{"formula": "triclinic Cu3Nb2O8", "sg": "P-1, no. 2", "case": "(112) surface plane", "xc": "r2SCAN", "specific surface energy [J/m2]": 0.78}
{"formula": "tetragonal CoCu3Sc4", "sg": "P4/mmm, no. 123", "case": "(110) surface plane, 8.9 Å slab", "xc": "r2SCAN", "remark": "doubtful", "mean density of states in a window of roughly ±0.2 eV centred on EF [states/eV per atom]": 0.743}
{"formula": "orthorhombic B4TiW", "sg": "Immm, no. 71", "xc": "r2SCAN", "remark": "metallic, and in good metals electrons carry most of the heat", "K/μ": 1.35, "longitudinal acoustic velocity [km/s]": 8.27, "speed of sound (transverse waves) [km/s]": 5.05, "average speed of sound [km/s]": 5.57, "θD [K]": 811, "minimal lattice thermal conductivity (k_min) [W m-1 K-1]": 2.4}
{"formula": "Pt5InAs", "sg": "P4/mmm", "xc": "r2SCAN", "spectral width of the hyperbolic regime [eV]": 0.00, "absorptive part ε2 of the interband dielectric function averaged from 800 to 2500 nm": 37}
{"formula": "Sr3LaV2O8", "sg": "Amm2", "xc": "r2SCAN+U", "largest spin magnetic moment in an atom-centered sphere [Bohr magnetons]": 1.33}
{"formula": "orthorhombic CrF5NaORb2", "sg": "Fmm2, no. 42", "xc": "r2SCAN+U", "effective density of states for holes at T = 300 K [per cm³]": 4.2e+20, "separation of the two highest valence bands in the VBM spin channel [eV]": 1.33, "energy separation between the spin-up and spin-down valence-band maxima [eV]": 1.76}
{"formula": "orthorhombic Se8TaV2W", "sg": "Imm2, no. 44", "case": "Sc_V, 1 out of 4", "xc": "PBEsol+DMFT", "largest long-lived d-shell local moment in the paramagnetic state [Bohr magnetons]": 0.616, "largest instantaneous d-shell magnetic moment [Bohr magnetons]": 1.868}
{"formula": "half-Heusler BiNdPd", "case": "hole carriers", "xc": "r2SCAN with spin–orbit coupling", "remark": "The undoped crystal's own electrons and holes change the coefficient by 10 μV/K or more up to 10¹⁹ per cm³ at 300 K, up to 10¹⁹ at 600 K and up to 10²⁰ at 900 K, and the second set's often at heavier doping and lower temperature too. Those values, of which some even have their sign reversed, hang on the gap, and on giving electrons and holes the same relaxation time. In the DFT code and without spin-orbit coupling, HSE06 gives these bands a gap of 0.35 eV", "Seebeck coefficient at 300 K and a carrier concentration of 1e+18 cm⁻³ [μV K⁻¹]": 95, "Seebeck coefficient at 300 K and a carrier concentration of 1e+19 cm⁻³ [μV K⁻¹]": 181, "Seebeck coefficient at 300 K and a carrier concentration of 1e+20 cm⁻³ [μV K⁻¹]": 66}
{"formula": "monoclinic Cl2H8HgN4", "sg": "C2/m, no. 12", "case": "same cell size and shape as ZnN4H8Cl2", "xc": "HSE06", "calculated minimum direct band gap [eV]": 4.544, "median energy of optical transitions [eV]": 11.26}
{"formula": "triclinic Bi11Co2O20", "sg": "P1, no. 1", "xc": "HSE06", "calculated bandgap [eV]": 2.23}
{"formula": "GeZr2O6", "sg": "Cm", "xc": "DD-r2SCANH", "calculated bandgap [eV]": 5.29}
{"formula": "tetragonal O3RuSr", "sg": "I4/mcm, no. 140", "case": "ε_biax = +0.5% in the (110) plane", "xc": "PET-OMat-S (machine-learned potential)", "minimum optical phonon frequency ω_min at the Γ point (imaginary modes negative) [cm⁻¹]": -82.49}
{"formula": "tetragonal SbTeTh", "sg": "P4/nmm, no. 129", "xc": "r2SCAN+rVV10", "remark": "metallic, and in good metals electrons carry most of the heat", "electronic part of the thermal conductivity (WF law, r2SCAN, 300 K) [W m-1 K-1]": 25, "K/μ": 2.12, "longitudinal acoustic velocity [km/s]": 3.72, "speed of sound (transverse waves) [km/s]": 2.01, "average speed of sound [km/s]": 2.24, "θD [K]": 215, "minimal lattice thermal conductivity (k_min) [W m-1 K-1]": 0.45}
{"formula": "tetragonal C2Fe2La", "sg": "I4/mmm, no. 139", "case": "ε_biax = +1.5% in the (001) plane", "xc": "r2SCAN", "mean density of states in a window of roughly ±0.2 eV centred on EF [states/eV per atom]": 0.617, "strain energy [meV per atom]": 4.231, "average in-plane stress (σxx + σyy)/2 (tensile > 0) [GPa]": 3.785}
{"formula": "monoclinic BiO9Ta3", "sg": "P2_1/m, no. 11", "case": "hole carriers", "xc": "r2SCAN with spin–orbit coupling", "Seebeck coefficient at 600 K and a carrier concentration of 1e+18 cm⁻³ [μV K⁻¹]": 730, "Seebeck coefficient at 600 K and a carrier concentration of 1e+19 cm⁻³ [μV K⁻¹]": 532, "Seebeck coefficient at 600 K and a carrier concentration of 1e+20 cm⁻³ [μV K⁻¹]": 334, "Seebeck coefficient at 600 K and a carrier concentration of 1e+21 cm⁻³ [μV K⁻¹]": 142}
{"formula": "orthorhombic CNVW3", "sg": "Imm2, no. 44", "case": "ε_biax = -1.5% in the (010) plane", "xc": "r2SCAN", "minimum optical phonon frequency ω_min at the Γ point (imaginary modes negative) [cm⁻¹]": 119.4}
{"formula": "orthorhombic NiSSc2", "sg": "Cmcm, no. 63", "xc": "r2SCAN+rVV10", "heat of formation [eV atom⁻¹]": -1.29}
{"formula": "β-Al2TiO5", "sg": "Cmcm", "case": "Sn on Ti's site", "xc": "r2SCAN, against HSE06's band edges", "donor level below the CBM [eV]": 4.19, "min(ET − EV, EC − ET) for the deepest defect level [eV]": 0.56}
{"formula": "monoclinic BaS4Sn3", "sg": "Pm, no. 6", "xc": "a model fitted to full electron-phonon transport (PBEsol, on bands fitted to HSE06's, with spin-orbit coupling)", "optimised power factor S²σ for hole doping (directional mean, model calibrated on full matrix elements) [μW/(cm K²)]": 5.6}
{"formula": "orthorhombic BiO4Ta", "sg": "Pnc2, no. 30", "xc": "HSE06+BSE", "lowest direct exciton binding energy [eV]": 0.345, "spectral position of the lowest-energy bright exciton [eV]": 4.197, "index of refraction n at a wavelength of 589 nm accounting for electron-hole attraction": 2.576}
{"formula": "rhombohedral KTe8Zr4", "sg": "R-3m, no. 166", "xc": "r2SCAN+rVV10", "K0 [GPa]": 18}
{"formula": "rhombohedral MnO12P3Ti2", "sg": "R-3c, no. 167", "xc": "r2SCAN+U", "cell volume per atom [Å3/atom]": 12.5}
{"formula": "hexagonal BaSb", "sg": "P-6m2, no. 187", "xc": "r2SCAN", "powder SHG coefficient [pm/V]": 6.60, "largest second-harmonic generation d coefficient for all-parallel polarisations [pm/V]": 9.57, "Miller's rule coefficient Δ [pm/V]": 0.009}
{"formula": "hexagonal La(0001)/trigonal MgCl2(0001) Schottky contact", "xc": "r2SCAN+rVV10 with HSE06 band edges", "remark": "this method failed a lab check: a barrier's change between two metals on one substrate", "Schottky barrier height for electrons [eV]": 0.282, "Schottky barrier height for holes [eV]": 6.72}
{"formula": "orthorhombic Co5Ir", "sg": "Cmmm, no. 65", "xc": "r2SCAN", "total magnetic moment per atom [μB per atom]": 1.76}
{"formula": "cubic SiW", "sg": "P2_13, no. 198", "xc": "r2SCAN", "heat of formation [eV atom⁻¹]": -0.16}
{"formula": "monoclinic Cl8Co2Np", "sg": "C2/c, no. 15", "xc": "r2SCAN+U+rVV10", "EFG Vzz (Co) [×10²¹ V/m²]": 8.34, "EFG asymmetry parameter η at the Co site": 0.60, "magnitude of e²qQ/h at the Co site [MHz]": 84.7, "frequency of the uppermost Co NQR line [MHz]": 17.5}
{"formula": "Zr2Cu2Si2AsP", "sg": "P4mm", "case": "(100) surface, ending in ZrCuSiAs over ZrCuSiP and, on the other side, ending in ZrCuSiP over ZrCuSiAs", "xc": "r2SCAN", "mean surface energy γ [J/m2]": 1.84, "isotropic part of the mean tensile surface stress [N/m]": 1.2}
{"formula": "hexagonal BiIn", "sg": "P-6m2, no. 187", "case": "uniaxial [0001] strain of +2%, laterally clamped", "xc": "HSE06", "remark": "doubtful: it relaxed to a cell whose proportions differ from the given one's by over 8%", "calculated bandgap [eV]": 0.00}
{"formula": "FeV2O6", "sg": "C2/m", "xc": "HSE06", "remark": "the magnetic order is undecided", "total magnetic moment per atom [μB per atom]": 0.44}
{"formula": "Nb6Hg2Zn", "sg": "I4/mmm", "xc": "r2SCAN+rVV10", "total magnetic moment per atom [μB per atom]": 0.00}
{"formula": "monoclinic Na5S5U", "sg": "C2/m, no. 12", "xc": "r2SCAN", "total magnetic moment per atom [μB per atom]": 0.00}